DFT results

r2SCAN run on intermetallic IrPdZn4 (C2/m, No. 12) finished: abs. cross section per particle volume (small sphere in water, 400–700 nm) = 21 μm²/μm³, abs. cross section per particle volume (small sphere in water, 700–1350 nm) = 5.1 μm²/μm³
r²SCAN+rVV10 run on BiSn2Te3 (Immm) finished: abs. cross section per particle volume (small sphere in water, 400–700 nm) = 8.7 μm²/μm³, abs. cross section per particle volume (small sphere in water, 700–1350 nm) = 2.7 μm²/μm³
r2SCAN run on intermetallic LaMg2Cu2Sn2 (R-3m, No. 166) finished: abs. cross section per particle volume (small sphere in water, 400–700 nm) = 11 μm²/μm³, abs. cross section per particle volume (small sphere in water, 700–1350 nm) = 5.1 μm²/μm³
r2SCAN run on titanium tantalum nitride (TiTaN2) (P4/mmm, No. 123) finished: abs. cross section per particle volume (small sphere in water, 400–700 nm) = 34 μm²/μm³, abs. cross section per particle volume (small sphere in water, 700–1350 nm) = 0.84 μm²/μm³
r2SCAN run on Ca3Zn4Ge2 (C2/m) finished: abs. cross section per particle volume (small sphere in water, 400–700 nm) = 23 μm²/μm³, abs. cross section per particle volume (small sphere in water, 700–1350 nm) = 4.5 μm²/μm³
r2SCAN run on HfZrCSb (P-3m1, No. 164) finished: abs. cross section per particle volume (small sphere in water, 400–700 nm) = 17 μm²/μm³, abs. cross section per particle volume (small sphere in water, 700–1350 nm) = 5.6 μm²/μm³
r2SCAN run on SrIrCuGe2 (I-4m2) finished: abs. cross section per particle volume (small sphere in water, 400–700 nm) = 21 μm²/μm³, abs. cross section per particle volume (small sphere in water, 700–1350 nm) = 8.8 μm²/μm³
r2SCAN run on Tb2B2C3 (Cmmm, No. 65) finished: abs. cross section per particle volume (small sphere in water, 400–700 nm) = 18 μm²/μm³, abs. cross section per particle volume (small sphere in water, 700–1350 nm) = 6.9 μm²/μm³
r2SCAN run on intermetallic LaIr2Ga5 (Immm, No. 71) finished: abs. cross section per particle volume (small sphere in water, 400–700 nm) = 17 μm²/μm³, abs. cross section per particle volume (small sphere in water, 700–1350 nm) = 6.0 μm²/μm³
r2SCAN run on intermetallic Zr3Mn2Pd (P4/mmm, No. 123) finished: abs. cross section per particle volume (small sphere in water, 400–700 nm) = 19 μm²/μm³, abs. cross section per particle volume (small sphere in water, 700–1350 nm) = 5.9 μm²/μm³
r2SCAN run on D023 MgAg3 (I4/mmm, No. 139) finished: abs. cross section per particle volume (small sphere in water, 400–700 nm) = 28 μm²/μm³, abs. cross section per particle volume (small sphere in water, 700–1350 nm) = 0.66 μm²/μm³
r2SCAN run on intermetallic SrMg3 (Fm-3m, No. 225) finished: abs. cross section per particle volume (small sphere in water, 400–700 nm) = 19 μm²/μm³, abs. cross section per particle volume (small sphere in water, 700–1350 nm) = 5.3 μm²/μm³
r2SCAN run on intermetallic HfPt2Zn (I4/mmm, No. 139) finished: abs. cross section per particle volume (small sphere in water, 400–700 nm) = 11 μm²/μm³, abs. cross section per particle volume (small sphere in water, 700–1350 nm) = 4.1 μm²/μm³
r²SCAN+rVV10 run on La6Ir2AsSe3 (C2/m) finished: abs. cross section per particle volume (small sphere in water, 400–700 nm) = 7.6 μm²/μm³, abs. cross section per particle volume (small sphere in water, 700–1350 nm) = 9.5 μm²/μm³
r2SCAN run on ScMn2Sn2 (I4/mmm) finished: abs. cross section per particle volume (small sphere in water, 400–700 nm) = 17 μm²/μm³, abs. cross section per particle volume (small sphere in water, 700–1350 nm) = 6.0 μm²/μm³
r2SCAN run on Ba2RhAu (P21/m) finished: abs. cross section per particle volume (small sphere in water, 400–700 nm) = 17 μm²/μm³, abs. cross section per particle volume (small sphere in water, 700–1350 nm) = 5.1 μm²/μm³
r2SCAN run on intermetallic Sc3Pt2AuIn3 (P-62m, No. 189) finished: abs. cross section per particle volume (small sphere in water, 400–700 nm) = 15 μm²/μm³, abs. cross section per particle volume (small sphere in water, 700–1350 nm) = 3.9 μm²/μm³
r2SCAN run on intermetallic Mg5IrAu (P4/mmm, No. 123) finished: abs. cross section per particle volume (small sphere in water, 400–700 nm) = 19 μm²/μm³, abs. cross section per particle volume (small sphere in water, 700–1350 nm) = 4.0 μm²/μm³
r2SCAN run on Ni2PdP (Cmcm) finished: abs. cross section per particle volume (small sphere in water, 400–700 nm) = 19 μm²/μm³, abs. cross section per particle volume (small sphere in water, 700–1350 nm) = 5.1 μm²/μm³
r2SCAN run on intermetallic CaSc2Pd3 (P4/mmm, No. 123) finished: abs. cross section per particle volume (small sphere in water, 400–700 nm) = 35 μm²/μm³, abs. cross section per particle volume (small sphere in water, 700–1350 nm) = 5.4 μm²/μm³
r2SCAN run on intermetallic NbCoIrAl (F-43m, No. 216) finished: abs. cross section per particle volume (small sphere in water, 400–700 nm) = 5.8 μm²/μm³, abs. cross section per particle volume (small sphere in water, 700–1350 nm) = 1.3 μm²/μm³
r2SCAN run on zirconium palladium nitride (Zr4PdN2) (Cmcm, No. 63) finished: abs. cross section per particle volume (small sphere in water, 400–700 nm) = 18 μm²/μm³, abs. cross section per particle volume (small sphere in water, 700–1350 nm) = 5.3 μm²/μm³